r2SCAN+rVV10 gives TlPb3Se4 (space group Cmmm, #65) a conventional cell volume (Z = 2) of 455.5 Å³. DFT (r2SCAN) gives FeAl3N4 (space group P-43m, #215) a volume of the unit cell of 85.92 Å³ and a number of atoms in the cell of 8. hybrid DFT (HSE06) gives CdMnTe2 (space group Pmm2, #25) (remark: not the ground state) a conventional cell volume (12 atoms) of 408.8 Å³ and a volume per atom of 34.07 Å³. DFT (PBEsol) gives L12 Pd3Au a unit cell volume of 60.75 Å³, a number of formula units Z of 1 and a volume per atom of 15.19 Å³. DFT (r2SCAN) predicts that La2Ru2Ir2AsP3 (space group C2, #5) has a volume of the unit cell (20 atoms) of 367.7 Å³ and a volume per atom of 18.39 Å³. DFT (r2SCAN) gives Ti5WGa2 (space group I4/mmm, #139) a unit-cell volume (Z = 2) of 256.6 Å³. DFT (PBEsol) predicts that HfZrSnSe6 (space group P3m1, #156) has a conventional cell volume (9 atoms) of 219.0 Å³. SG4 gives CuAl5 (space group I4/mcm, #140) a conventional cell volume (Z = 4) of 386.3 Å³ and a volume per atom of 16.10 Å³. DFT (PBEsol) gives MgO2 (magnesium dioxide) (space group Pa-3, #205) a unit-cell volume of 113.7 Å³, a number of formula units Z of 4 and a volume per atom of 9.475 Å³. PBE+D3 gives Pb2NbO2(SeO3)2Cl (space group P2_1, #4) (remark: D3 may have made this false) a cell volume of 470.7 Å³ and a number of formula units Z of 2. r2SCAN+D3(BJ) gives Cs2NaNF6 (space group Fm-3m, #225) a volume of the unit cell (40 atoms) of 618.7 Å³. SevenNet-0+D3(BJ) (machine-learned potential) gives ScInS3 (space group P2/m, #10) a cell volume (Z = 2) of 254.3 Å³ and a volume per atom of 25.43 Å³. HSE12s predicts that Ag2HgGeS3Se (space group Cm) has a conventional cell volume (Z = 2) of 386.1 Å³. MACE-MPA-0 (machine-learned potential) predicts that KLaNb2O6 (space group I-42m, #121) has a cell volume (Z = 2) of 266.4 Å³. DFT (r2SCAN) predicts that Zr2CoPt (space group Amm2, #38) has a volume of the conventional unit cell (Z = 2) of 143.1 Å³. rSCAN gives Ti4AlO2S (space group P-6m2, #187) a unit cell volume of 99.50 Å³ and a number of atoms in the cell of 8.